r2SCAN+rVV10 run on Pm-3m YMg(100) on P-4m2 AlInAs2(100) [zincblende (110)], fit 2 finished: shortest nearest-neighbor distance across the interface = 2.64 angstrom, interfacial dipole = -1.43 eV
rVV10 run on C3Cl3BrN2S3 (P2_1/m, No. 11) finished: bulk modulus B = 13 GPa
DFT-r2SCAN run on Sc5Bi2 (Cmcm) finished: distance between the nearest scandium and bismuth atoms = 2.99 angstrom, d_NN(Sc–Sc) = 3.05 angstrom
r2SCAN+rVV10 with HSE06 band edges run on Pm-3m BaSnO3(100) on Fd-3m Si(110), fit 2 finished: valence band offset of BaSnO3 with respect to Si = -2.47 eV, conduction band offset of BaSnO3 with respect to Si = -0.998 eV
DFT-r2SCAN run on Sr2Rh4InSb3 (P-4m2, No. 115) finished: calculated density = 8.05 g/cc
DFT-r2SCAN run on Ca4N2ClI (P-6m2, No. 187), pressure: 2 GPa finished: lowest zone-center optical phonon frequency (negative if imaginary) = 69.31 cm-1
rVV10 run on C4H5N3O2 (P1, No. 1), uniaxial strain ε = -1.5% along [100] finished: electron effective mass = 2.56 m0
r2SCAN + spin-orbit coupling run on Y2CrN4 (P2_1/m, No. 11), p-type conduction finished: thermopower at 300 K for a doping level of 1e+18 cm⁻³ = 616 μV/K, thermopower at 300 K for a doping level of 1e+19 cm⁻³ = 418 μV/K, thermopower at 300 K for a doping level of 1e+20 cm⁻³ = 223 μV/K, thermopower at 300 K for a doping level of 1e+21 cm⁻³ = 64 μV/K